DFT results

Q: What does r2SCAN give for RbAgInF6 in C2?
A: The effective valence band density of states (300 K) is 7.6e+20 per cm³, the ΔE to next VB (same spin) is 1.01 eV and the absolute energy difference between the majority- and minority-spin VBMs is 0.29 eV.

Q: What does r2SCAN give for K2NpO6 in C2/m, monoclinic?
A: The effective valence band density of states (300 K) is 2.6e+20 per cm³, the ΔE to next VB (same spin) is 0.48 eV and the absolute energy difference between the majority- and minority-spin VBMs is 0.33 eV.

Q: What does r2SCAN+U give for W6LiCCl18 in P1, triclinic?
A: The effective valence band density of states (300 K) is 6.4e+20 per cm³, the ΔE to next VB (same spin) is 0.12 eV and the absolute energy difference between the majority- and minority-spin VBMs is 0.00 eV.

Task: estimate the r2SCAN+U result for ErNiO3 in P21/c.
Answer: effective valence band density of states (300 K) 2e+19 per cm³, ΔE to next VB (same spin) 0.00 eV and absolute energy difference between the majority- and minority-spin VBMs 0.78 eV